crystal	symmetry	functional	nearest neighbours (Rh–In) [Å]	nearest neighbours (Ru–In) [Å]
In2RhRu	P4/mmm	DFT (r2SCAN)	2.77	2.77